{"formula": "tetragonal MnFeAgAl3", "sg": "I4/mmm, No. 139", "xc": "PET-OMat-S (machine-learned potential)", "transverse speed of sound in a polycrystal [km/s]": 2.888, "elastic Debye temperature [K]": 400.3}
{"formula": "hexagonal TaV3Te8", "sg": "P-6m2, No. 187", "case": "Se(Te) (site 4 of 4), site fraction 1/24", "xc": "rVV10", "substitution energy [eV]": -0.51}